DFT results

Formula, Space group, Functional, N(E_F) [per eV per atom]
intermetallic Sc4NiIr3, #139, DFT (r2SCAN), 0.40
intermetallic HoMn6Sn6, #191, DFT (r2SCAN), 0.52
SrPd3Si, P4/nmm, DFT (r2SCAN), 0.33
Sr2Cu6Al3, R-3c, DFT (r2SCAN), 0.33